Calculated properties

| Compound | Symmetry | Theory | Result |
|---|---|---|---|
| ScGa7N8 | Cm, no. 8 | r2SCAN meta-GGA | elastic tensor component C44 95.3 GPa; elastic tensor component C55 85.1 GPa; elastic tensor component C66 86.1 GPa; elastic tensor component C15 -1.3 GPa; elastic tensor component C25 2.7 GPa; elastic tensor component C35 -0.7 GPa |
| BaTi2As2O | P4/mmm, no. 123 | r2SCAN meta-GGA | elastic tensor component C11 171 GPa; elastic tensor component C12 92.6 GPa; elastic tensor component C13 37.6 GPa; elastic tensor component C33 98.8 GPa; elastic tensor component C44 29.0 GPa; elastic tensor component C66 74.8 GPa |
| Ca2Ni7GaP3 | I-4m2, no. 119 | r2SCAN meta-GGA | elastic tensor component C11 240 GPa; elastic tensor component C12 55.2 GPa; elastic tensor component C13 117 GPa; elastic tensor component C33 217 GPa; elastic tensor component C44 77.6 GPa; elastic tensor component C66 30.6 GPa |
| ScPd4Ga2Al | R-3m, no. 166 | r2SCAN meta-GGA | elastic tensor component C11 224 GPa; elastic tensor component C12 122 GPa; elastic tensor component C13 110 GPa; elastic tensor component C33 189 GPa; elastic tensor component C44 32.0 GPa; elastic tensor component C14 -17.1 GPa |
| ThCF | C2/m, no. 12 | r2SCAN meta-GGA | elastic tensor component C44 63.9 GPa; elastic tensor component C55 41.8 GPa; elastic tensor component C66 61.1 GPa; elastic tensor component C15 22.2 GPa; elastic tensor component C25 17.0 GPa; elastic tensor component C35 13.2 GPa |
| Ba4PbS5 | I4, no. 79 | r2SCAN+rVV10 | elastic tensor component C16 -13.8 GPa |
| BiB2O4F | P3_2, no. 145 | r2SCAN meta-GGA | elastic tensor component C15 -7.0 GPa |
| Na2HPO3 | P21/c | r2SCAN meta-GGA | elastic tensor component C46 -3.5 GPa |
| Ba3Sc2Cr2As2O5 | I4/mmm, no. 139 | r2SCAN meta-GGA | elastic tensor component C11 145 GPa; elastic tensor component C12 75.1 GPa; elastic tensor component C13 62.6 GPa; elastic tensor component C33 98.4 GPa; elastic tensor component C44 56.3 GPa; elastic tensor component C66 71.5 GPa |
| Y4Rh7Ge6 | Im-3m, no. 229 | r2SCAN meta-GGA | elastic tensor component C11 238 GPa; elastic tensor component C12 96.6 GPa; elastic tensor component C44 93.4 GPa |
| La2C2O | C2/c, no. 15 | r2SCAN meta-GGA | elastic tensor component C11 140 GPa; elastic tensor component C12 64.8 GPa; elastic tensor component C13 71.4 GPa; elastic tensor component C22 67.3 GPa; elastic tensor component C23 67.2 GPa; elastic tensor component C33 168 GPa |
| LaIr2Sn2 | P21/m | r2SCAN meta-GGA | elastic tensor component C44 35.8 GPa; elastic tensor component C55 26.6 GPa; elastic tensor component C66 22.9 GPa; elastic tensor component C15 13.2 GPa; elastic tensor component C25 3.5 GPa; elastic tensor component C35 10.1 GPa |
| Y4Pt3Ga | Pmm2, no. 25 | r2SCAN meta-GGA | elastic tensor component C44 41.4 GPa; elastic tensor component C55 21.7 GPa; elastic tensor component C66 50.4 GPa |
| PtAgBi | F-43m, no. 216 | r2SCAN meta-GGA | elastic tensor component C11 121 GPa; elastic tensor component C12 92.6 GPa; elastic tensor component C44 13.9 GPa |
| Ti6RuAl | C2/m, no. 12 | r2SCAN meta-GGA | elastic tensor component C46 -7.3 GPa |
| CoV5(PO4)6 | P1, no. 1 | r2SCAN+U | elastic tensor component C44 54.7 GPa; elastic tensor component C55 48.2 GPa; elastic tensor component C66 46.3 GPa; elastic tensor component C14 9.0 GPa; elastic tensor component C15 -14.7 GPa; elastic tensor component C16 -4.8 GPa |
| CaPt2Zn5 | Immm | r2SCAN meta-GGA | elastic tensor component C11 83.1 GPa; elastic tensor component C12 54.5 GPa; elastic tensor component C13 65.2 GPa; elastic tensor component C22 111 GPa; elastic tensor component C23 70.0 GPa; elastic tensor component C33 124 GPa |
| Sr5Mo2N7 | P-1 | r2SCAN meta-GGA | elastic tensor component C44 35.6 GPa; elastic tensor component C55 25.9 GPa; elastic tensor component C66 40.1 GPa; elastic tensor component C14 5.3 GPa; elastic tensor component C15 11.9 GPa; elastic tensor component C16 -8.7 GPa |
| HfZrP | Pnma | r2SCAN meta-GGA | elastic tensor component C11 254 GPa; elastic tensor component C12 122 GPa; elastic tensor component C13 40.6 GPa; elastic tensor component C22 238 GPa; elastic tensor component C23 127 GPa; elastic tensor component C33 199 GPa |
| Nb3Ag | Cmmm, no. 65 | r2SCAN meta-GGA | elastic tensor component C44 36.5 GPa; elastic tensor component C55 72.7 GPa; elastic tensor component C66 37.7 GPa |
| C5H4MnN2O5 | P2_1, no. 4 | r2SCAN+rVV10 | elastic tensor component C46 -0.1 GPa |
| Zn5Ga | Amm2, no. 38 | r2SCAN meta-GGA | elastic tensor component C11 57.8 GPa; elastic tensor component C12 49.1 GPa; elastic tensor component C13 58.3 GPa; elastic tensor component C22 162 GPa; elastic tensor component C23 66.7 GPa; elastic tensor component C33 169 GPa |
| C12H7BrN2O2S | P-1, no. 2 | r2SCAN+rVV10 | elastic tensor component C24 -0.9 GPa; elastic tensor component C25 -0.7 GPa; elastic tensor component C26 -0.6 GPa; elastic tensor component C34 -0.8 GPa; elastic tensor component C35 4.0 GPa; elastic tensor component C36 -1.9 GPa |
| SrAu4Al4 | I4/m, no. 87 | r2SCAN meta-GGA | elastic tensor component C11 129 GPa; elastic tensor component C12 96.8 GPa; elastic tensor component C13 43.1 GPa; elastic tensor component C33 206 GPa; elastic tensor component C44 32.9 GPa; elastic tensor component C66 62.2 GPa |